DFT results

ScZrFe2Si2C (space group Cm, no. 8) by r2SCAN → average Bader volume of Sc 10.5 Å³, average Bader volume of Zr 13.6 Å³, average Bader volume of Fe 12.7 Å³, average Bader volume of Si 17.0 Å³, average Bader volume of C 12.0 Å³
Rb2PbUTe4 (space group P2/m, no. 10) by r²SCAN+rVV10 → average Bader volume of Rb 30.3 Å³, average Bader volume of Pb 28.0 Å³, average Bader volume of U 23.5 Å³, average Bader volume of Te 49.5 Å³